tetragonal Fe1 Ir2 Ta1 in I$\bar{4}$m2, no. 119 by PET-OMat-S (machine-learned potential) (remark: not the ground state) → E$_{f}$ -0.40 eV/atom
CuGeSb in P213 by mBEEF → E$_{f}$ 0.16 eV/atom
La4FeSb2Se10 in Pbcm by revPBE+D3 (remark: D3 may have made this false) → E$_{f}$ -1.36 eV/atom
tetragonal Cu1 Ni1 P1 in P4/nmm, no. 129 by r²SCAN → E$_{f}$ -0.27 eV/atom
Hf3Pt2NiAl3 in P-62m by r²SCAN → E$_{f}$ -0.97 eV/atom
tetragonal Ca1 Ga4 Ti2 in I4/mmm, no. 139 by AM05 → E$_{f}$ -0.48 eV/atom
TaW2B in Cmcm by r²SCAN → E$_{f}$ -0.44 eV/atom
orthorhombic Al2 Pt5 Zn1 in Cmmm, no. 65 by GGA-PBEsol → E$_{f}$ -0.80 eV/atom
cubic In1 Ni1 Pd1 Zn1 in F$\bar{4}$3m, no. 216 by GGA-PBEsol → E$_{f}$ -0.32 eV/atom
monoclinic Ca1 Fe1 O6 Si2 in C2/c, no. 15 by revPBE → E$_{f}$ -2.35 eV/atom [observed: formation enthalpy = -678.9 kcal/mol (hedenbergite)]
hexagonal Co1 Sc3 in P6$_{3}$/mmc, no. 194 by r²SCAN → E$_{f}$ 0.06 eV/atom
sillenite Bi$_{12}$SiO$_{20}$ by GGA-PBE → E$_{f}$ -1.34 eV/atom
cubic As3 In4 P1 in P$\bar{4}$3m, no. 215 by r2SCAN+rVV10 → E$_{f}$ -0.35 eV/atom
Ag2Au2Al in C2/m by PET-OMAD-S (machine-learned potential) → E$_{f}$ -0.18 eV/atom
tetragonal Np1 P1 Se1 in P4/nmm, no. 129 by GGA-PBEsol → E$_{f}$ -0.86 eV/atom
tetragonal H4 K1 Na3 in I4/mmm, no. 139 by r²SCAN → E$_{f}$ -0.25 eV/atom
Ba2MgAg in Cmcm by r²SCAN → E$_{f}$ -0.13 eV/atom
triclinic C$_{15}$H$_{11}$Br$_{2}$CuN$_{2}$O in P$\bar{1}$, no. 2 by r2SCAN+rVV10 → E$_{f}$ -0.06 eV/atom
triclinic C$_{17}$H$_{15}$NO$_{2}$ in P$\bar{1}$, no. 2 by r2SCAN+rVV10 → E$_{f}$ -0.11 eV/atom
NiAs-type LaI by r2SCAN+rVV10 → E$_{f}$ -1.29 eV/atom
monoclinic Ag1 Pt3 Y4 in Pm, no. 6 by r²SCAN → E$_{f}$ -1.10 eV/atom
rhombohedral As2 Be1 Ni2 in R3m, no. 160, nonmagnetic calculation by r2SCAN+rVV10 → E$_{f}$ -0.27 eV/atom
orthorhombic Cd2 N4 Si1 Sn1 in Pmn2$_{1}$, no. 31 by r²SCAN → E$_{f}$ -0.26 eV/atom
anti-Ruddlesden-Popper Sr$_{4}$P$_{2}$O in I4/mmm, no. 139 by r2SCAN+rVV10 → E$_{f}$ -1.81 eV/atom